Computed values

With r2SCAN, we obtain for Ni6 Pt3 Rh1 (P21/m) a nearest-neighbour spacing d(Ni–Ni) of 2.52 Å, a nearest-neighbour Ni–Pt distance of 2.53 Å and a nearest-neighbour Ni–Rh distance of 2.53 Å.
With r2SCAN, we obtain for Ca3 Cd1 F8 (Pm-3m) an energy spacing of the two uppermost valence bands of 0.13 eV.
With r2SCAN, we obtain for Pt1 Rh4 Sc5 (P4/mmm) a worst-axis resistivity scaling figure of merit ρ_0 × λ of 19.1 ×10⁻¹⁶ Ω m².
With r2SCAN with spin–orbit coupling, we obtain for n-type conduction in B1 Mg1 O3 Rb1 (P213) a S at carrier concentration 1e+18 cm⁻³ and T = 300 K of -407 μV K⁻¹, a S at carrier concentration 1e+19 cm⁻³ and T = 300 K of -216 μV K⁻¹ and a S at carrier concentration 1e+20 cm⁻³ and T = 300 K of -70 μV K⁻¹.
Calculations on Ba2 K3 Np1 O6 (C2/m) with r2SCAN yield a formation enthalpy of -2.60 eV/atom.
Calculations on Br1 Ca1 O6 Rh1 (P312) with HSE06 yield a calculated lowest direct bandgap of 2.852 eV, an orientationally averaged effective hole mass (harmonic average) of 2.514 m0, a VRH shear modulus G of 60.26 GPa, a Hill-averaged Young's modulus of 154.9 GPa, a C11 of 284.7 GPa and a C12 of 133.5 GPa.
With r2SCAN+rVV10, we obtain for an Au(110)/CaIn2P2(10-10) stack (remark: this method failed a lab check: work of separation) an interfacial work of separation of 1.23 J m-2.
Calculations on Ca1 Ni1 Pb2 Rh1 (I-4m2) with PBEsol yield a lowest zone-center optical phonon frequency (negative if imaginary) of 41.07 cm-1.
With r2SCAN, we obtain for O2 Zn1 (Pa-3) (-3% biaxial strain in the (001) plane) (remark: without LO-TO splitting) a top zone-centre optical mode of 901 cm-1.
With HSE06, we obtain for Al1 Ga2 In1 Sb4 (P-42m) (+2% biaxial strain in the (001) plane, other dimensions held) a calculated lowest direct bandgap of 0.445 eV, a ΔE vs. the undeformed cell of 8.495 meV atom⁻¹ and a mean in-plane stress σ_∥ (positive = tensile) of 2.136 GPa.
Calculations on B3 Hf1 Nb1 (Cmcm) with r2SCAN yield a density of states at the Fermi energy including spin-orbit interaction of 0.14 per eV per atom and a cohesive energy per atom with spin-orbit coupling (SOC) of 7.16 eV/atom.
With r2SCAN+U and HSE06, we obtain for YTiO3 (Cc) (remark: signs depend on the cell's orientation) a piezoelectric coefficient d31 of -0.2 pC/N, a piezoelectric coefficient d32 of 0.9 pC/N, a piezoelectric coefficient d33 of -0.3 pC/N and a piezoelectric coefficient d35 of -0.5 pC/N.
Calculations on an Y substitutional on Ca (Y_Ca) in Ca4 Ni1 O6 (R-3c) (site 18e at 0.37 0 0.25) with r2SCAN with HSE06 band edges (remark: further charges may be stable) yield a number of unpaired electrons per defect of charge +1 of 0.00 and a number of unpaired electrons per defect of charge 0 of 1.
Calculations on Mo1 O8 Rb1 V2 (P-1) with r2SCAN+U yield an average Bader volume per Rb atom of 27.3 Å3, an average Bader volume per V atom of 7.8 Å3, an average Bader volume per Mo atom of 9.2 Å3 and an average Bader volume per O atom of 17.5 Å3.
Calculations on Co4 Ru1 Sc1 (F-43m) with r2SCAN yield a B_0 of 187 GPa.
Calculations on Ti3Ni2Cu (Cmmm) with r2SCAN yield a plasma frequency of 3.54 eV, a √⟨v_F²⟩ of 2.52 ×10⁵ m/s, an electrical resistivity times electron MFP of 11.1 ×10⁻¹⁶ Ω m², an ω_p,min of 3.10 eV, a largest intraband plasma frequency of 3.87 eV and a resistivity–mean free path product along the best axis of 9.64 ×10⁻¹⁶ Ω m².
With r2SCAN, we obtain for a neutral B vacancy defect (Va_B) (site 2 of 2) in B8 Sc1 V3 (P6/mmm) (48-atom cell) a N(E) within ~0.4 eV of E_F of 0.283 states/eV per atom.
With r2SCAN+U+rVV10, we obtain for Br6 Mo1 Na2 (R-3) a formation enthalpy of -1.15 eV/atom.
With r2SCAN, we obtain for C2 N2 Nb1 Zr3 (R-3m) an unscreened plasma frequency of 6.2 eV, a root-mean-square Fermi velocity of 0.77 ×10⁶ m/s, a density of states at the Fermi level for both spins of 0.30 per eV per atom, a total e–ph coupling constant of 0.73, a transport electron-phonon coupling constant of 0.90 and a phonon energy at which the cumulative transport electron-phonon coupling reaches half its total of 26 meV.
With r2SCAN+rVV10, we obtain for a TaRu(101)/HfS3(001) stack a shortest interatomic distance across the interface of 2.27 Å and an interfacial dipole energy of 0.02 eV.
Calculations on Al2 Cd1 N4 Si1 (Pnma) with r2SCAN+rVV10 yield a B_0 of 196 GPa.
Calculations on Sn3Si11 (R3m) with PET-OMAD-S (machine-learned potential) yield a lowest zone-center optical phonon frequency (negative if imaginary) of 35.28 cm-1, an average lattice thermal conductivity at 300 K of 25.62 W/m·K, a κ_ph(300 K) perpendicular to the c axis of 30.77 W/m·K, a κ_ph ∥ c at 300 K of 15.33 W/m·K and an isotropic average of the lattice thermal conductivity tensor at 300 K in the absence of isotopic disorder of 27.72 W/m·K.
With r2SCAN with HSE06 band edges, we obtain for F on O's site in BaLa2Sc2O7 (P42/mnm) (site 8j at 0.3 0.3 0.29, in the growth that favours it most) (remark: further charges may be stable) a formation energy at the VBM for charge state +1 of -3.74 eV and a formation energy at the VBM for charge state -1 of 5.76 eV.
With MS2, we obtain for Cd6S2SeTe3 (Cm) an atomic volume of 30.2 A^3/atom.
Calculations on Mo6 Ta1 W5 (Immm) with r2SCAN yield an abs. cross section per particle volume (small sphere in water, 400–700 nm) of 10 μm²/μm³ and an abs. cross section per particle volume (small sphere in water, 700–1350 nm) of 4.2 μm²/μm³.
With r2SCAN with HSE06 band edges, we obtain for the a-HfSiO4–crystalline Ti3HfN4 interface, with 7 O/nm² at the interface (remark: a learned potential made the glass; doubtful) a Schottky barrier height for holes of 3.167 eV.
With r2SCAN+rVV10, we obtain for Li4 Sm1 Te8 Y3 (R-3m) an in-plane (ab) electron effective mass of 0.39 m0 and a m_e*[001] of 0.51 m0.
Calculations on Al3 B1 Mo8 (P422) with MACE-MPA-0 (machine-learned potential) (remark: without LO-TO splitting) yield a top zone-centre optical mode of 500 cm-1.
With r2SCAN+rVV10 shifted to the HSE06 gap, we obtain for Sr2YPaP4 (P2/m) a refractive index in the long-wavelength limit of 3.36, a clamped-ion dielectric permittivity ε(∞) of 11.3, an index of refraction n for 589 nm light of 3.61, a zero-frequency electronic birefringence Δn(0) of 0.251, a birefringence at 589 nm of 0.439 and a direct absorption onset at α = 1 μm⁻¹ of 0.96 eV.
With r2SCAN+rVV10, we obtain for amorphous 55.1ZnO-26.8Ga2O3-18.1In2O3 (mol%) (remark: a learned potential made the glass) a mass per unit volume of 5.71 g/cm³.
Calculations on Fe1 Te1 (Cmme) with r2SCAN+rVV10 yield an E_hull of 0.0 meV atom⁻¹, a cohesive energy of the solid of 3.82 eV/atom, a theoretical density of 6.06 g/cm³ and a DFT+SOC formation energy of -0.095 eV/atom. When Fe1 Te1 (P4/nmm) is measured, the cohesive energy is 650 kJ/mol, or 3.37 eV per atom (heats of formation) and the density is 6.8 g/cm³.
Calculations on an Y5Ge3(10-10)/BaMg2P2(10-11) stack with r2SCAN+rVV10 yield a shortest interatomic distance across the interface of 2.73 Å and an interfacial dipole energy of 0.748 eV.